r²SCAN with HSE06 band edges gives a V_As center in Ba₃BO₃As (P6₃/mmc, No. 194) (at the allowed chemical potentials that minimize its formation energy) (remark: further charges may be stable) a formation energy with Fermi level at valence band top (charge +2) of -1.54 eV, a formation energy with Fermi level at valence band top (charge +1) of -0.69 eV and a formation energy with Fermi level at valence band top (charge 0) of 1.54 eV.
r²SCAN with HSE06 band edges gives a Sᵢ center in Zn₂MgS₃ (Imm2, No. 44) (at the allowed chemical potentials that minimize its formation energy) (remark: further charges may be stable) a formation energy with Fermi level at valence band top (charge +2) of 1.08 eV, a formation energy with Fermi level at valence band top (charge 0) of 1.79 eV and a formation energy with Fermi level at valence band top (charge -2) of 8.57 eV.
r²SCAN+rVV10 with HSE06 band edges gives a Se_As center in Sr₃Si₂As₄ (C2/c, No. 15) (Wyckoff position 8f (0.24, 0.43, 0.25), at the chemical potential limit most favorable to the defect) a formation energy with Fermi level at valence band top (charge +1) of -0.12 eV, a formation energy with Fermi level at valence band top (charge 0) of 1.35 eV and a formation energy with Fermi level at valence band top (charge -1) of 3.14 eV.
r²SCAN with HSE06 band edges gives C on O's site in β-Li3PO4 (Pmn21) (site 4b at 0.21 0.69 0.4, in the growth that favours it most) a formation energy with Fermi level at valence band top (charge +3) of -1.52 eV, a formation energy with Fermi level at valence band top (charge +1) of 1.90 eV, a formation energy with Fermi level at valence band top (charge 0) of 4.13 eV, a formation energy with Fermi level at valence band top (charge -1) of 9.04 eV and a formation energy with Fermi level at valence band top (charge -2) of 15.44 eV.
r²SCAN with HSE06 band edges gives a H_C center in tetraboron carbide (B₄C) (Cm, No. 8) (2a site (0.57, 0, 0.92), most favorable growth conditions for the defect) a formation energy with Fermi level at valence band top (charge +1) of 2.38 eV, a formation energy with Fermi level at valence band top (charge 0) of 2.83 eV and a formation energy with Fermi level at valence band top (charge -1) of 3.95 eV.
r²SCAN with HSE06 band edges predicts that a Gaᵢ center in GaLa₃O₆ (Cmc2₁, No. 36) (at the allowed chemical potentials that minimize its formation energy) (remark: further charges may be stable) has a formation energy with Fermi level at valence band top (charge -3) of 17.93 eV.
r²SCAN+rVV10 with HSE06 band edges predicts that a N_Se center in As₂Se₂S (C2/m, No. 12) (most favourable growth environment for this defect, position 4i, (x, y, z) = (0.27, 0, 0.33)) (remark: further charges may be stable) has a formation energy with Fermi level at valence band top (charge +1) of 2.60 eV and a formation energy with Fermi level at valence band top (charge -1) of 2.79 eV.
r²SCAN with HSE06 band edges gives a N_O center in AlInZnO₄ (Cmcm, No. 63) (Wyckoff site 8g, x = 0.24, y = 0.51, z = 0.25, growth conditions minimizing the defect's E_form) a formation energy with Fermi level at valence band top (charge +1) of 3.96 eV, a formation energy with Fermi level at valence band top (charge 0) of 3.11 eV and a formation energy with Fermi level at valence band top (charge -1) of 4.58 eV.
r²SCAN with HSE06 band edges gives a N_O center in Au₂SrO₄ (I4₁/a, No. 88) (assuming phase equilibrium with the bulk decomposition products) a formation energy with Fermi level at valence band top (charge +1) of 3.03 eV, a formation energy with Fermi level at valence band top (charge 0) of 3.52 eV and a formation energy with Fermi level at valence band top (charge -1) of 6.08 eV.
r²SCAN+rVV10 with HSE06 band edges gives F on Te's site in BaY2Te4 (Pnma) (site 4c at 0.37 0.25 0.53, in the growth that favours it most) a formation energy with Fermi level at valence band top (charge +1) of 0.07 eV and a formation energy with Fermi level at valence band top (charge 0) of 1.45 eV.
r²SCAN with HSE06 band edges gives a Cl_N center in anosovite-type tritantalum pentanitride (8f position, fractional coordinates 0, 0.05, 0.12, with the compound's decomposition products as reservoirs) (remark: further charges may be stable) a formation energy with Fermi level at valence band top (charge +2) of -1.95 eV, a formation energy with Fermi level at valence band top (charge +1) of 0.27 eV and a formation energy with Fermi level at valence band top (charge 0) of 2.50 eV.
r²SCAN with HSE06 band edges gives P vacancy in Cu3P4S3Br3 (Pnma) (site 4c at 0.35 0.25 0.56, in equilibrium with the phases into which the crystal would decompose) (remark: further charges may be stable) a formation energy with Fermi level at valence band top (charge -1) of 2.45 eV.